Simulation summary

At the r²SCAN level, cubic Zr6In2H (space group Fm-3m) shows an energy above hull of 0.0 meV/atom, a cohesive energy of 4.96 eV/atom, a states at Fermi level of 0.43 per eV per atom, an unenhanced Sommerfeld coefficient of 9.09 mJ/(mol K²) and a density of 7.19 g/cm³.
According to r²SCAN, Pd5Sb2Se2 (space group C2/m) has an energy above hull of 120 meV/atom, a cohesive energy of 3.72 eV/atom, a states at Fermi level of 0.42 per eV per atom, an unenhanced Sommerfeld coefficient of 9.00 mJ/(mol K²), a density of 8.60 g/cm³ and a formation energy with spin-orbit coupling of -0.307 eV/atom.
At the r²SCAN+rVV10 level, rhombohedral La3YSc3Se8 (space group R-3m) shows an energy above hull of 31 meV/atom, a cohesive energy of 5.51 eV/atom, a states at Fermi level of 0.43 per eV per atom, an unenhanced Sommerfeld coefficient of 15.2 mJ/(mol K²) and a density of 5.59 g/cm³.
According to r²SCAN, BaMg9Au3 (space group C2/m) has an energy above hull of 86 meV/atom, a cohesive energy of 2.47 eV/atom, a states at Fermi level of 0.46 per eV per atom, an unenhanced Sommerfeld coefficient of 14.2 mJ/(mol K²), a density of 5.49 g/cm³ and a formation energy with spin-orbit coupling of -0.345 eV/atom.